Simulation summary

monoclinic CaAl2SiO6 (Cc), P_Si by HSE06 → transition level above valence band (+1/-1) 4.71 eV, transition level below conduction band (+1/-1) 1.94 eV
α-quartz SiO2, Hf_Si–Al_Si center by r2SCAN → transition level above valence band (0/-1) 0.95 eV